Calculated properties

Q: What does DFT-HSE06 give for MgCo2O4 (space group Fd-3m, no. 227)?
A: The theoretical band-gap energy is 4.17 eV.

Q: What does DFT-r2SCAN give for Ni3Cu2Ge2 (space group R-3m, no. 166)?
A: The theoretical band-gap energy is 0.00 eV.

Q: What does DFT-r2SCAN give for Y5TaRu6 (space group Immm, no. 71)?
A: The theoretical band-gap energy is 0.00 eV.

Q: What does DFT (LDA) give for Au3Al2 (space group I4/mmm)?
A: The theoretical band-gap energy is 0.00 eV.

Q: What does DFT-HSE06 give for Ru2CoNi2Al3 (space group R3m, no. 160) (+2% strain applied along the [1-100] axis)?
A: The theoretical band-gap energy is 0.00 eV.

Q: What does DFT-HSE06 give for K4AmF10 (space group C2/m, no. 12)?
A: The theoretical band-gap energy is 2.53 eV.

Q: What does DFT-HSE06 give for PtSiP2 (space group P-4m2, no. 115) (same cell size and shape as NiSiP2)?
A: The theoretical band-gap energy is 0.00 eV.

Q: What does DFT-HSE06 give for SrSeO4 (space group Cmcm)?
A: The theoretical band-gap energy is 6.08 eV.